Simulation summary

r2SCAN+rVV10 predicts that non-crystalline Pb-doped GeO2 (22 cation % Pb) (remark: a learned potential made the glass; this method failed its lab check; its conductivities tend to be low) has a Allen-Feldman thermal conductivity (600 K) of 0.506 W/(m K). r2SCAN+rVV10 predicts that non-crystalline La-doped SiO2 (7 cation % La) (remark: a learned potential made the glass; the cells have voids; this method failed its lab check; its conductivities tend to be low) has a Allen-Feldman thermal conductivity (100 K) of 0.435 W/(m K), a Allen-Feldman thermal conductivity (150 K) of 0.600 W/(m K), a Allen-Feldman thermal conductivity (200 K) of 0.716 W/(m K), a Allen-Feldman thermal conductivity (250 K) of 0.800 W/(m K), a Allen-Feldman thermal conductivity (400 K) of 0.954 W/(m K) and a Allen-Feldman thermal conductivity (500 K) of 1.01 W/(m K).